* HfNb2Se6 in C2/m, no. 12, two-dimensional (2D) nanosheet, layer count 1: rVV10 cleavage energy 0.5 J/m²
* PtTeCl2 in P-1, sheet, 2 layers: rVV10 cleavage energy 0.4 J/m²